formula  symmetry  case  theory  result  measured
MoSi2-type TaNi2  -  -  PBEsol  density of states within about 0.2 eV of the Fermi energy 0.437 states/eV per atom; avg. Fermi velocity vF 4.192 10⁵ m/s; Drude plasma energy ħω_p averaged over directions 4.242 eV; basal-plane Drude plasma energy ħω_p 4.406 eV; c-axis Drude plasma frequency 3.896 eV; bulk resistivity × MFP, directional mean 12.97 10⁻¹⁶ Ω m²  -
marcasite-type OsP2(010) surface  Pnnm, orthorhombic  11.8 Å thick film  r2SCAN  surface energy σ 2.00 J/m2  -
Li2AgPb  F-43m, cubic  -  anisotropic Eliashberg theory in PBEsol  superconducting critical temperature Tc (anisotropic Migdal–Eliashberg) 0.3 K  -
Y4Sn3  I-43d  -  r2SCAN  ρ 5.88 g/cm3; energy above the convex hull of competing phases -2 meV per atom; cohesive energy 4.64 eV/atom; density of states at the Fermi energy 0.10 per eV per atom  -
K2NiP  P21/m, monoclinic  -  r2SCAN+rVV10  enthalpy of formation -0.39 eV/atom  -
Sr9In5  P4/mmm  -  PBEsol  net spin moment 0.00 μ_B/atom  -
Na3HO  P63mc, hexagonal  -  rev-vdW-DF2  net spin moment 0.00 μ_B/atom  -
Al3GaP4  P-43m, cubic  neutral Al antisite on the P site (AlP), 32-atom supercell  PBE  total spin magnetic moment of the cell 1.999 Bohr magnetons; largest atomic spin magnetic moment 0.160 Bohr magnetons  -
KNa(N3)2  P4/mcc, tetragonal  -  PBEsol  volume per atom 14.3 A^3/atom  -
LaSbTe  P4/nmm  -  r2SCAN  volume per atom 31.6 A^3/atom  -
CsCl-type MgY  -  -  PBEsol  λep 0.540; 300 K electron mean free path 2.668 nm  -
Zr2BeSiSb2  P-4m2, tetragonal  -  r2SCAN  ρ 6.29 g/cm3; energy above the convex hull of competing phases 415 meV per atom; cohesive energy 4.45 eV/atom; density of states at the Fermi energy 0.52 per eV per atom  -
LuAlF6  Fm-3m  -  r2SCAN0  volume per atom 15.0 A^3/atom  -
SnSi  R-3m, rhombohedral  -  SCAN  density of states within about 0.4 eV of the Fermi energy 0.192 states/eV per atom  -
LiAgFeF6  C2, monoclinic  -  r2SCAN+U  volume per atom 12.9 A^3/atom  -
CuGaI4  I-4, tetragonal  temperature: 300, bands: hse06, carriers: holes, doping: 19  strained cells' levels (r2SCAN, without spin-orbit coupling)  hole deformation potential Ξh 1.0 eV  -
Bi3SbTe6  Cm, monoclinic  two-dimensional (2D) nanosheet, N = 3 layers  rVV10  cleavage energy 0.42 J/m2  -
Ga-doped (10^20.22 cm⁻³) SiGe with x_Ge = 10% and a growth temperature of 600 °C  -  -  VASP (PBEsol with hybrid band edges)  log10 p (cm^-3) 20.20; log10 dopant solubility [cm^-3] 18.78; dopant supersaturation 0.532 eV  -
Na2CdSe2  I-42d, tetragonal  -  HSE06  calculated direct band gap 2.18 eV; ρ 3.99 g/cm3; energy above the convex hull of competing phases 12 meV per atom  -
wurtzite AgI  -  -  PBEsol  polycrystalline shear modulus in the Voigt-Reuss-Hill approximation 6.34 GPa; isotropic Young's modulus in the Voigt–Reuss–Hill (VRH) scheme 17.90 GPa; elastic constant C11 42.73 GPa; elastic constant C12 30.89 GPa; elastic constant C13 28.04 GPa  shear modulus 4.4 GPa (β), Young's modulus 12 GPa (β), C11 29.3 GPa (wurtzite, 298 K), C12 21.3 GPa (β, single crystal, 298 K, constant electric field), C13 19.6 GPa (β, single crystal, 298 K, constant electric field)
Ca2Ge  P63/mmc, hexagonal  -  r2SCAN+rVV10  ρ 3.25 g/cm3; energy above the convex hull of competing phases 54 meV per atom; cohesive energy 3.51 eV/atom; density of states at the Fermi energy 0.06 per eV per atom  -
SnSO4  C2, monoclinic  -  r2SCAN+rVV10  enthalpy of formation -1.50 eV/atom  SnSO4 (Pnma): formation enthalpy -1.532 eV/atom (298.15 K)
NbNi5Ga4  P-3m1, trigonal  -  r2SCAN  modulus of elasticity in shear 62 GPa; E-modulus 167 GPa  -
Fe2IrTcO8  C2, monoclinic  -  r2SCAN  ρ 6.99 g/cm3; energy above the convex hull of competing phases 67 meV per atom; cohesive energy 5.16 eV/atom; density of states at the Fermi energy 0.26 per eV per atom  -